DFT results

With r2SCAN meta-GGA, we obtain for CoRh5 [P2/m, monoclinic] a unit cell volume of 80.22 Å³ and a number of formula units Z of 1.
With r2SCAN+rVV10, we obtain for Sc6MoO12 [R-3, rhombohedral] a unit cell volume (hexagonal axes, 57 atoms) of 638.4 Å³.
Calculations on NdPdCd2 [Cmcm, orthorhombic] with DFT (PBE) yield a unit cell volume of 369.1 Å³, a number of atoms in the cell of 16 and a volume per atom of 23.07 Å³.
Calculations on CeVO4F [C2/m] with r2SCAN meta-GGA yield a unit cell volume of 434.6 Å³ and a number of atoms in the cell of 28.
With DFT-LDA, we obtain for AgZnGaS3 [P1, triclinic] a unit cell volume (6 atoms) of 118.7 Å³ and a volume per atom of 19.78 Å³.
Calculations on Ba3V2O8 [R-3m] with MACE-MPA-0 (machine-learned potential) yield a unit cell volume (hexagonal axes, Z = 3) of 650.8 Å³.
With optB88-vdW, we obtain for TiIrPtNi [Pmmm, orthorhombic] a unit cell volume (4 atoms) of 55.83 Å³.
Calculations on SrPdGa3 [Cmcm, orthorhombic] with r2SCAN meta-GGA yield a unit cell volume (20 atoms) of 402.6 Å³ and a volume per atom of 20.13 Å³.
Calculations on NpTe [Pm-3m] with HSE06 hybrid DFT yield a unit cell volume of 54.24 Å³ and a number of atoms in the cell of 2.
Calculations on LuNi4Ge [F-43m, cubic] with optB88-vdW yield a unit cell volume (24 atoms) of 324.8 Å³ and a volume per atom of 13.54 Å³.
With r2SCAN+rVV10, we obtain for IrTaO5 [P-1, triclinic] a unit cell volume of 312.8 Å³, a number of formula units Z of 4 and a volume per atom of 11.17 Å³.
With HSE06 hybrid DFT, we obtain for Pb4SnSe2Te3 [R3m, rhombohedral] a unit cell volume (hexagonal axes, Z = 3) of 955.8 Å³ and a volume per atom of 31.86 Å³.
With DFT (PBEsol), we obtain for Ca2GaSi [Amm2, orthorhombic] a unit cell volume of 195.9 Å³ and a number of formula units Z of 2.
Calculations on Li2BaMg2Si2 [R-3m, rhombohedral] with r2SCAN+rVV10 yield a unit cell volume (hexagonal axes, Z = 3) of 468.9 Å³.
With DFT (PBE), we obtain for Na2Ca3Ta2O9 [R32, rhombohedral] a unit cell volume (hexagonal axes) of 691.2 Å³ and a number of formula units Z of 3.
With r2SCAN+rVV10, we obtain for Ag3Zn2Cl10 [R-3] a unit cell volume (hexagonal axes) of 1295 Å³, a number of atoms in the cell of 45 and a volume per atom of 28.78 Å³.
Calculations on half-Heusler ZrIrSb with r2SCAN meta-GGA yield a unit cell volume of 253.7 Å³ and a number of atoms in the cell of 12.
With DFT (PBE), we obtain for CaBi2O6 [P42/mnm] a unit cell volume of 266.6 Å³, a number of atoms in the cell of 18 and a volume per atom of 14.81 Å³.
With SevenNet-l3i5 (machine-learned potential), we obtain for NaLi2F3 [P-3m1, trigonal] a unit cell volume (Z = 1) of 59.52 Å³ and a volume per atom of 9.921 Å³.
Calculations on I2Br [C2, monoclinic] with DFT-LDA yield a unit cell volume (12 atoms) of 429.1 Å³ and a volume per atom of 35.76 Å³.
Calculations on Hf2O [Pnnm, orthorhombic] with r2SCAN+SOC yield a unit cell volume (6 atoms) of 91.24 Å³.
Calculations on SnGeSTe [Pmn2_1, orthorhombic] with DFT-LDA yield a unit cell volume of 199.2 Å³ and a number of atoms in the cell of 8.
Calculations on Ca2ZnGa6 [C2/m] with r2SCAN meta-GGA yield a unit cell volume (Z = 2) of 353.0 Å³.
With DFT (PBE), we obtain for BiTiO3 [Pm-3m, cubic] a unit cell volume of 62.41 Å³, a number of atoms in the cell of 5 and a volume per atom of 12.48 Å³.
Calculations on SiSb4Te7 [P-3m1, trigonal] with optB88-vdW yield a unit cell volume (Z = 1) of 395.9 Å³ and a volume per atom of 32.99 Å³.
Calculations on BiAuO2 [C2/m] with r2SCAN meta-GGA yield a unit cell volume (24 atoms) of 424.8 Å³.
With r2SCAN+rVV10, we obtain for GaBrCl [C2/m] a unit cell volume (Z = 4) of 346.4 Å³.
With r2SCAN meta-GGA, we obtain for K2SbF5 [P21/c] a unit cell volume of 552.0 Å³ and a number of atoms in the cell of 32.
Calculations on MgZnSe2 [Imma, orthorhombic] with AM05 yield a unit cell volume of 620.2 Å³ and a number of formula units Z of 8.
With r2SCAN meta-GGA, we obtain for HgBi2 [P-3m1, trigonal] a unit cell volume (Z = 1) of 101.8 Å³.
With DFT (PBEsol), we obtain for lithium orthotantalate [C2/m, monoclinic] a unit cell volume of 148.5 Å³ and a number of formula units Z of 2.
With r2SCAN meta-GGA, we obtain for BaScV2O8 [P-3m1, trigonal] a unit cell volume of 198.4 Å³ and a number of atoms in the cell of 12.